{"compound": "InGa2N2Sb", "space_group": "P3m1", "method": "DFT (LDA)", "unit-cell volume (Z = 1) [Å³]": 104.6, "volume per atom [Å³]": 17.43}
{"compound": "GaNiFeTi", "space_group": "F-43m", "method": "DFT (r2SCAN)", "volume of the unit cell [Å³]": 200.0, "number of atoms in the cell": 16}
{"compound": "Rb3PS4", "space_group": "Pnma", "method": "r²SCAN+rVV10", "conventional cell volume (Z = 4) [Å³]": 930.2}
{"compound": "Sn2P2S6", "space_group": "Pc", "method": "HSEsol", "volume of the conventional unit cell [Å³]": 459.4, "number of formula units Z": 2}